Compound	Space group	Case	Theory	Result
monoclinic BaO9TeW2	P2_1	at 300 K	r²SCAN	κ_L,a 1.2 W/mK; lattice thermal conductivity along the b axis 1.4 W/mK; c-axis lattice thermal conductivity 0.99 W/mK
CuAlP2S6	R3	at 600 K	r2SCAN+rVV10	κ_ph 2.3 W/mK; isotopically pure κ_ph 2.4 W/mK; lattice contribution to the thermal conductivity with 100 nm grains 1.7 W/mK; lattice thermal diffusivity (D_lat) 1.2 mm²/s; constant-volume heat capacity 2.00 MJ/(m³ K); heat-capacity-weighted anharmonic phonon linewidth as a percentage of frequency 4.7